{"compound": "rhombohedral Al5P4Sb", "space_group": "R3m", "method": "GGA-PBEsol", "volume of the unit cell (hexagonal axes) [Å³]": 660.3, "number of atoms in the cell": 30}
{"compound": "Mn2SiO4", "space_group": "Fd-3m", "method": "rigid-ion Morse (force field)", "remark": "not the ground state", "conventional cell volume [Å³]": 591.3, "number of formula units Z": 8, "volume per atom [Å³]": 10.56}
{"compound": "V7Co6", "space_group": "R-3m", "method": "r2SCAN+rVV10", "unit cell volume (hexagonal axes, Z = 3) [Å³]": 451.5}
{"compound": "trigonal Mo2LuKO8", "space_group": "P-3m1", "method": "r²SCAN", "volume of the unit cell (12 atoms) [Å³]": 219.6}